First-principles data

When AlNa3F6 in P2_1/c, #14 is calculated with r2SCAN+rVV10, the volume of the unit cell is 226.8 Å³ and the number of formula units Z is 2.
When AsS in Ccc2, #37 is calculated with r2SCAN+rVV10, the volume of the unit cell (Z = 8) is 381.4 Å³ and the volume per atom is 23.84 Å³.
We ran DFT-PBEsol on rock-salt InN in Fm-3m and found that its volume of the unit cell (Z = 4) is 99.92 Å³.
When Fe4YGe2 in Pnnm, #58 is calculated with DFT-r2SCAN, the volume of the unit cell (14 atoms) is 211.1 Å³.
We ran PET-OMAD-S (machine-learned potential) on In3Rh2Zr3 in P-62m, #189 and found that its volume of the unit cell (Z = 1) is 155.9 Å³.
We ran DFT-PBEsol on Ga2Al2BN5 in R3m and found that its volume of the unit cell (hexagonal axes) is 298.4 Å³, its number of atoms in the cell is 30 and its volume per atom is 9.947 Å³.
When PdTa4 in I4/mmm, #139 is calculated with DFT-r2SCAN, the volume of the unit cell (Z = 2) is 173.9 Å³ and the volume per atom is 17.39 Å³.
We ran DFT-r2SCAN on NbZr3N4 in R-3m, #166 and found that its volume of the unit cell (hexagonal axes) is 280.8 Å³, its number of formula units Z is 3 and its volume per atom is 11.70 Å³.
When Mg2Ca6O in Fm-3m, #225 is calculated with PET-OMAD-S (machine-learned potential), the volume of the unit cell (Z = 4) is 1042 Å³.
When Ga2CuSc2 in C2/m, #12 is calculated with DFT-r2SCAN, the volume of the unit cell (Z = 4) is 356.6 Å³.
When SnGe4Se5 in Cm, #8 is calculated with MACE-MPA-0 (machine-learned potential), the volume of the unit cell is 491.3 Å³, the number of formula units Z is 2 and the volume per atom is 24.56 Å³.
We ran DFT-r2SCAN on TiBe4N4 in P2/c, #13 and found that its volume of the unit cell (Z = 2) is 142.0 Å³.
We ran DFT-HSE06 on TaLi3S4 in P-43m, #215 and found that its volume of the unit cell is 225.7 Å³ and its number of formula units Z is 1.
When In4Au3 in C2/m, #12 is calculated with DFT-PBEsol, the volume of the unit cell is 314.4 Å³ and the number of atoms in the cell is 14.
We ran r2SCAN-L on Pd2InHf in P4/mmm and found that its volume of the unit cell is 73.45 Å³ and its number of formula units Z is 1.
When AlCuAg in Fmmm, #69 is calculated with DFT-HSE06, the volume of the unit cell is 379.2 Å³ and the number of atoms in the cell is 24.
When ordered Cs0.75Rb0.25Te in Pm, #6 is calculated with r2SCAN+rVV10, the volume of the unit cell is 341.0 Å³ and the number of atoms in the cell is 8.
We ran DFT-r2SCAN on InAgSe2 in R3m, #160 and found that its volume of the unit cell (hexagonal axes, Z = 3) is 339.7 Å³.
When Ni3CuN in Pm-3m is calculated with DFT-r2SCAN, the volume of the unit cell is 50.70 Å³ and the number of atoms in the cell is 5.
We ran DFT-PBEsol on Ru6WTi in P4/mmm, #123 and found that its volume of the unit cell (8 atoms) is 110.9 Å³.
We ran DFT-r2SCAN on Ga2Si in P2/c, #13 and found that its volume of the unit cell (72 atoms) is 1423 Å³.
When SiC in P-4m2 is calculated with DFT-PBEsol, the volume of the unit cell (8 atoms) is 83.72 Å³.
We ran MACE-MPA-0+D3(BJ) (machine-learned potential) on Zn3HgS3Se in Cm, #8 and found that its volume of the unit cell is 345.7 Å³, its number of formula units Z is 2 and its volume per atom is 21.60 Å³.
When TaScB4 in Immm, #71 is calculated with DFT-r2SCAN, the volume of the unit cell (Z = 2) is 112.3 Å³.
We ran DFT-r2SCAN on Zn4Au5Ge in P4/mmm, #123 and found that its volume of the unit cell is 161.9 Å³ and its number of atoms in the cell is 10.
We ran DFT-PBE on YNi3Sn2 in P-62m and found that its volume of the unit cell is 316.4 Å³, its number of atoms in the cell is 18 and its volume per atom is 17.58 Å³.
We ran HSE06+D3(BJ) on C5H8NO3PS in P2_1/c, #14 and found that its volume of the unit cell is 765.9 Å³, its number of formula units Z is 4 and its volume per atom is 10.08 Å³.
When Ga4In4SSe7 in P3m1, #156 is calculated with SevenNet-l3i5+D3(BJ) (machine-learned potential), the volume of the unit cell is 429.4 Å³ and the number of formula units Z is 1.
When SnCsTeS2 in P1, #1 is calculated with MS-B86bl, the volume of the unit cell is 409.1 Å³, the number of formula units Z is 2 and the volume per atom is 40.91 Å³.
When Zn3Au2Nb in P4/mmm, #123 is calculated with DFT-r2SCAN, the volume of the unit cell is 94.47 Å³ and the number of formula units Z is 1.
We ran DFT-r2SCAN on Al24MnY7O48 in P1, #1 and found that its volume of the unit cell is 848.8 Å³ and its number of atoms in the cell is 80.
When HfSiO4 in F-43m is calculated with DFT-PBE, the volume of the unit cell is 560.4 Å³ and the number of atoms in the cell is 24.